Computed values

A N-site vacancy in C12H16CaK2N12O16 in C2/m (Wyckoff site 4g, x = 0, y = 0.15, z = 0) was studied in r²SCAN+rVV10 with HSE06 band edges (remark: further charges may be stable), where its emission FWHM at 300 K for electron capture in charge state +1 equals 0.96 eV. Within r²SCAN with HSE06 band edges, a B-site vacancy in cristobalite-like boron orthophosphate (remark: further charges may be stable) is found to have an emission FWHM at 300 K for electron capture in charge state -2 of 0.97 eV. As on Se's site in Rb3GePSe7 in P-1 (site 2i at 0.04 0.93 0.69) was studied in r²SCAN+rVV10 with HSE06 band edges, where its emission FWHM at 300 K for electron capture in charge state 0 equals 0.34 eV. Within r²SCAN with HSE06 band edges, a S-site vacancy in CuAlTeS in Cc is found to have a PL FWHM (300 K, hole capture, initial charge -1) of 0.23 eV. Within r²SCAN with HSE06 band edges, a F-site vacancy in ErMoO4F in P21/c (remark: further charges may be stable) is found to have a PL FWHM (300 K, hole capture, initial charge 0) of 0.75 eV. Within r²SCAN with HSE06 band edges, Zn on S's site in MgZn2S3 in Imm2 (site 4d at 0 0.17 0.26) (remark: further charges may be stable) is found to have an emission FWHM at 300 K for electron capture in charge state +2 of 0.47 eV. Within r²SCAN with HSE06 band edges, substitutional N on the O site in NASICON-type SrZr4(PO4)6 (18f site at (0.0, 0.18, 0.09)) is found to have an emission FWHM at 300 K for electron capture in charge state 0 of 0.88 eV. Within r²SCAN with HSE06 band edges, substitutional Ag on the Al site in wurtzite aluminium nitride is found to have an emission FWHM at 300 K for electron capture in charge state -1 of 0.54 eV. Within r²SCAN with HSE06 band edges, an Al-site vacancy in Zn3GaAlSe6 in R3 is found to have an emission FWHM at 300 K for electron capture in charge state -2 of 0.33 eV. Within r²SCAN with HSE06 band edges, substitutional K on the Ba site in BaSi(PO4)2 in C2/m (remark: further charges may be stable) is found to have an emission FWHM at 300 K for electron capture in charge state 0 of 0.82 eV. Within HSE06, substitutional Nb on the Zr site in ordered Hf0.25Zr0.75O2 in P1 (Wyckoff site 1a, x = 0.53, y = 1.0, z = 0.5) is found to have a PL FWHM (300 K, hole capture, initial charge 0) of 0.68 eV. Substitutional S on the N site in Sr5Mo2N7 in P-1 (site multiplicity 2, Wyckoff letter i, coordinates 0.47, 0.35, 0.42) was studied in r²SCAN with HSE06 band edges (remark: further charges may be stable), where its PL FWHM (300 K, hole capture, initial charge 0) equals 0.48 eV. A Cd-site vacancy in CdBeSe2 in Pna21 was studied in r²SCAN with HSE06 band edges, where its emission FWHM at 300 K for electron capture in charge state -1 equals 0.34 eV. Within r²SCAN with HSE06 band edges, a P-on-Al antisite defect in chalcopyrite Ga0.5Al0.5P is found to have an emission FWHM at 300 K for electron capture in charge state +2 of 0.28 eV. Within r²SCAN with HSE06 band edges, substitutional Cl on the S site in FeAsS (iron arsenide sulfide) in P21/c is found to have a PL FWHM (300 K, hole capture, initial charge 0) of 0.23 eV. Within HSE06, the Sc self-interstitial in Y3ScO6 in R-3 is found to have a PL FWHM (300 K, hole capture, initial charge +2) of 0.71 eV.